Calculations on YNiB4 in I4/mmm with DFT (r2SCAN) yield a vibrational free energy F_vib at T = 50 K of 90 meV/atom, a vibrational free energy F_vib at T = 100 K of 89 meV/atom, a vibrational free energy F_vib at T = 200 K of 84 meV/atom, a vibrational free energy F_vib at T = 298 K of 72 meV/atom, a vibrational free energy F_vib at T = 600 K of 5 meV/atom and a vibrational free energy F_vib at T = 1000 K of -135 meV/atom.
With r2SCAN+rVV10, we obtain for Hg3CdTe4 in P-43m a vibrational free energy F_vib at T = 50 K of 13 meV/atom, a vibrational free energy F_vib at T = 100 K of 2 meV/atom, a vibrational free energy F_vib at T = 200 K of -36 meV/atom, a vibrational free energy F_vib at T = 298 K of -85 meV/atom, a vibrational free energy F_vib at T = 600 K of -280 meV/atom and a vibrational free energy F_vib at T = 1000 K of -599 meV/atom.
With DFT (r2SCAN), we obtain for WC-type MoC a vibrational free energy F_vib at T = 50 K of 81 meV/atom, a vibrational free energy F_vib at T = 100 K of 81 meV/atom, a vibrational free energy F_vib at T = 200 K of 76 meV/atom, a vibrational free energy F_vib at T = 298 K of 66 meV/atom, a vibrational free energy F_vib at T = 600 K of 0.0 meV/atom and a vibrational free energy F_vib at T = 1000 K of -141 meV/atom.
Calculations on AlScSe3 in Pnma with r2SCAN+rVV10 yield a vibrational free energy F_vib at T = 50 K of 35 meV/atom, a vibrational free energy F_vib at T = 100 K of 31 meV/atom, a vibrational free energy F_vib at T = 200 K of 13 meV/atom, a vibrational free energy F_vib at T = 298 K of -16 meV/atom, a vibrational free energy F_vib at T = 600 K of -145 meV/atom and a vibrational free energy F_vib at T = 1000 K of -376 meV/atom.
Calculations on ZnCd2Se3 in Imm2 with r2SCAN+rVV10 yield a vibrational free energy F_vib at T = 50 K of 23 meV/atom, a vibrational free energy F_vib at T = 100 K of 17 meV/atom, a vibrational free energy F_vib at T = 200 K of -9 meV/atom, a vibrational free energy F_vib at T = 298 K of -45 meV/atom, a vibrational free energy F_vib at T = 600 K of -202 meV/atom and a vibrational free energy F_vib at T = 1000 K of -470 meV/atom.
Calculations on Na2B2S5 in Pnma with DFT (r2SCAN) yield a vibrational free energy F_vib at T = 50 K of 57 meV/atom, a vibrational free energy F_vib at T = 100 K of 53 meV/atom, a vibrational free energy F_vib at T = 200 K of 36 meV/atom, a vibrational free energy F_vib at T = 298 K of 11 meV/atom, a vibrational free energy F_vib at T = 600 K of -104 meV/atom and a vibrational free energy F_vib at T = 1000 K of -312 meV/atom.
With DFT (r2SCAN), we obtain for CrB-type AlZr in Cmcm a vibrational free energy F_vib at T = 50 K of 40 meV/atom, a vibrational free energy F_vib at T = 100 K of 37 meV/atom, a vibrational free energy F_vib at T = 200 K of 23 meV/atom, a vibrational free energy F_vib at T = 298 K of -1 meV/atom, a vibrational free energy F_vib at T = 600 K of -117 meV/atom and a vibrational free energy F_vib at T = 1000 K of -330 meV/atom.
Calculations on Cu3PSe3S in Cm with DFT (r2SCAN) yield a vibrational free energy F_vib at T = 50 K of 32 meV/atom, a vibrational free energy F_vib at T = 100 K of 28 meV/atom, a vibrational free energy F_vib at T = 200 K of 8 meV/atom, a vibrational free energy F_vib at T = 298 K of -23 meV/atom, a vibrational free energy F_vib at T = 600 K of -159 meV/atom and a vibrational free energy F_vib at T = 1000 K of -399 meV/atom.
With DFT (r2SCAN), we obtain for KAgZrSeS2 in P21/m a vibrational free energy F_vib at T = 50 K of 29 meV/atom, a vibrational free energy F_vib at T = 100 K of 24 meV/atom, a vibrational free energy F_vib at T = 200 K of 2 meV/atom, a vibrational free energy F_vib at T = 298 K of -30 meV/atom, a vibrational free energy F_vib at T = 600 K of -173 meV/atom and a vibrational free energy F_vib at T = 1000 K of -422 meV/atom.
Calculations on Bi2AgK5 in R-3m with r2SCAN+rVV10 yield a vibrational free energy F_vib at T = 50 K of 13 meV/atom, a vibrational free energy F_vib at T = 100 K of 3 meV/atom, a vibrational free energy F_vib at T = 200 K of -33 meV/atom, a vibrational free energy F_vib at T = 298 K of -81 meV/atom, a vibrational free energy F_vib at T = 600 K of -272 meV/atom and a vibrational free energy F_vib at T = 1000 K of -585 meV/atom.
With DFT (r2SCAN), we obtain for Li2Sr6Cr2ON8 in P-1 a vibrational free energy F_vib at T = 50 K of 64 meV/atom, a vibrational free energy F_vib at T = 100 K of 62 meV/atom, a vibrational free energy F_vib at T = 200 K of 51 meV/atom, a vibrational free energy F_vib at T = 298 K of 32 meV/atom, a vibrational free energy F_vib at T = 600 K of -61 meV/atom and a vibrational free energy F_vib at T = 1000 K of -241 meV/atom.
With DFT (r2SCAN), we obtain for Nb3Ba4O10 in I4/mmm a vibrational free energy F_vib at T = 50 K of 54 meV/atom, a vibrational free energy F_vib at T = 100 K of 52 meV/atom, a vibrational free energy F_vib at T = 200 K of 40 meV/atom, a vibrational free energy F_vib at T = 298 K of 20 meV/atom, a vibrational free energy F_vib at T = 600 K of -80 meV/atom and a vibrational free energy F_vib at T = 1000 K of -270 meV/atom.
Calculations on AlNi2Zr2Sb in I-42d with DFT (r2SCAN) yield a vibrational free energy F_vib at T = 50 K of 37 meV/atom, a vibrational free energy F_vib at T = 100 K of 34 meV/atom, a vibrational free energy F_vib at T = 200 K of 20 meV/atom, a vibrational free energy F_vib at T = 298 K of -5 meV/atom, a vibrational free energy F_vib at T = 600 K of -123 meV/atom and a vibrational free energy F_vib at T = 1000 K of -340 meV/atom.
Calculations on CoGe2 in I4/mcm with DFT (r2SCAN) yield a vibrational free energy F_vib at T = 50 K of 31 meV/atom, a vibrational free energy F_vib at T = 100 K of 27 meV/atom, a vibrational free energy F_vib at T = 200 K of 9 meV/atom, a vibrational free energy F_vib at T = 298 K of -20 meV/atom, a vibrational free energy F_vib at T = 600 K of -152 meV/atom and a vibrational free energy F_vib at T = 1000 K of -386 meV/atom.
With DFT (r2SCAN), we obtain for CdBiO3 in R3 a vibrational free energy F_vib at T = 50 K of 48 meV/atom, a vibrational free energy F_vib at T = 100 K of 45 meV/atom, a vibrational free energy F_vib at T = 200 K of 31 meV/atom, a vibrational free energy F_vib at T = 298 K of 8 meV/atom, a vibrational free energy F_vib at T = 600 K of -104 meV/atom and a vibrational free energy F_vib at T = 1000 K of -308 meV/atom.
With r2SCAN+U, we obtain for beta-MnB4O7 a vibrational free energy F_vib at T = 50 K of 121 meV/atom, a vibrational free energy F_vib at T = 100 K of 120 meV/atom, a vibrational free energy F_vib at T = 200 K of 117 meV/atom, a vibrational free energy F_vib at T = 298 K of 110 meV/atom, a vibrational free energy F_vib at T = 600 K of 63 meV/atom and a vibrational free energy F_vib at T = 1000 K of -46 meV/atom.